{"formula": "GaS2", "sg": "#12", "xc": "r2SCAN+rVV10", "exfoliation energy per unit area [meV/Å²]": 17.7, "E_exf (no vdW term) [meV/Å²]": 2.6}
{"formula": "C", "sg": "Immm", "xc": "r2SCAN+rVV10", "exfoliation energy per unit area [meV/Å²]": 15.1, "ionisation energy of a free-standing layer [eV]": 5.46, "net sheet magnetisation of a free-standing layer [μB per nm²]": 0, "calculated ΔE (lowest direct gap − fundamental gap, free-standing 1L) [eV]": 0.17, "calculated bulk-to-monolayer band-gap widening [eV]": 0.18}